Within r2SCAN+rVV10, Lu2CCl2 (space group R-3m) (at 300 K) is found to have a lattice thermal conductivity of 9.5 W/(m K), an isotopically pure lattice thermal conductivity of 9.7 W/(m K), a lattice thermal conductivity in 100 nm grains of 6.0 W/(m K), a lattice thermal diffusivity of 5.2 mm²/s, an isochoric heat capacity of 1.84 MJ/(m³ K) and a heat capacity weighted anharmonic linewidth percent of frequency of 1.3.

Ga5Ge (space group No. 65) was studied in r2SCAN, where its interband ε2 (3 eV) equals 6.6 and its interband ε2 (5 eV) equals 1.3.

Sc3Os2Al (space group No. 123) was studied in r2SCAN, where its resistivity times mean free path along worst axis equals 27.7 ×10⁻¹⁶ Ω m².

ScZrCo2Al (space group No. 44) was studied in r2SCAN, where its volume equals 16 Å³ per atom.

Within r2SCAN+rVV10, Tl2Ag2ThS4 (space group C2/m) is found to have a field gradient Vzz (Tl) of -5.12 ×10²¹ V/m², a field gradient's asymmetry (Tl) of 0.04, a field gradient Vzz (Ag) of 0.89 ×10²¹ V/m², a field gradient's asymmetry (Ag) of 0.18, a field gradient Vzz (Th) of 17.8 ×10²¹ V/m² and a field gradient's asymmetry (Th) of 0.55.

A Zn dopant on a Sn site neighboring a Zn dopant on a Sn site in rutile stannic oxide was studied in PBE0 (remark: Zn_Sn–Zn_Sn(-4) may not be converged), where its binding energy (positive if they attract) (Zn_Sn(-2) + Zn_Sn(-2) → Zn_Sn–Zn_Sn(-4)) equals -1.52 eV.

δ-NbN(100) on CaSO4(010) was studied in r2SCAN+rVV10, where its shortest distance across equals 2.29 Å and its interface dipole equals 0.420 eV.

NiMoAs2 (space group No. 194) was studied in MACE-MPA-0 (machine-learned potential), where its bulk modulus equals 170 GPa.

SrNbVO6 (space group No. 33) was studied in r2SCAN, where its volume equals 13 Å³ per atom.

Within r2SCAN+rVV10, InGaAs2(100) [zincblende (110)] grown on AlInP2(100) [zincblende (110)], fit 2 (remark: not checked against measurements) is found to have a valence offset (film less substrate) of 0.75 eV and a conduction offset (film less substrate) of -0.82 eV.

the Mg2Ni7 (001) surface (space group No. 12) was studied in r2SCAN, where its work function equals 4.5 eV.

Within r2SCAN, La4Rh3Zn (space group Pmm2) is found to have a states at the Fermi level of 0.68 per eV per atom.